First-principles data

At the r2SCAN level, orthorhombic Ba2Ni3S5 (Cmmm) shows a unit cell volume of 470.2 Å³ and a number of formula units Z of 2.

According to r2SCAN, monoclinic bismuth arsenate (BiAsO4) (C2/c) has a unit cell volume (Z = 4) of 272.4 Å³.

According to LDA, orthorhombic AuMg3Zn2 (Amm2) has a unit cell volume of 195.0 Å³, a number of atoms in the cell of 12 and a volume per atom of 16.25 Å³.

According to r²SCAN+rVV10, rhombohedral CdTi(BO3)2 (R-3) has a unit cell volume (hexagonal axes, Z = 3) of 299.7 Å³ and a volume per atom of 9.990 Å³.